Calculated properties

[r2SCAN meta-GGA] Lu3Ni7B2 (#194): unit cell volume (Z = 2) = 301.7 Å³
[DFT (PBE)] FePd (#166): cell volume (hexagonal axes, Z = 3) = 84.18 Å³
[r2SCAN+U+rVV10] Cs3Ag2CoCl9 (P-3m1): cell volume V (15 atoms) = 388.6 Å³
[EAM (force field)] Ni5Co2Cu4 (#8): unit cell volume = 247.5 Å³, number of atoms in the cell = 22
[r2SCAN meta-GGA] Mg2ZnN2 (#139): conventional cell volume (10 atoms) = 118.3 Å³, volume per atom = 11.83 Å³
[MACE-MPA-0 (machine-learned potential)] CaB2SiS6 (#1): unit cell volume (10 atoms) = 185.9 Å³
[HSE06 hybrid DFT] Mg2ZnTe3O12 (#12): unit cell volume = 841.0 Å³, number of atoms in the cell = 72, volume per atom = 11.68 Å³
[r2SCAN meta-GGA] SrCu4P2 (R-3m): unit cell volume (hexagonal axes) = 328.1 Å³, number of atoms in the cell = 21
[r2SCAN meta-GGA] HfNbCrN3 (#12) (remark: not the ground state): unit-cell volume (24 atoms) = 255.3 Å³, volume per atom = 10.64 Å³
[r2SCAN meta-GGA] Sr2Ag2Sn (P4/mbm): conventional cell volume (Z = 2) = 284.3 Å³
[r2SCAN+rVV10] YScC (#12): conventional cell volume (Z = 4) = 242.9 Å³
[HSE06+D3] In2S5 (#15): volume of the conventional unit cell (84 atoms) = 1929 Å³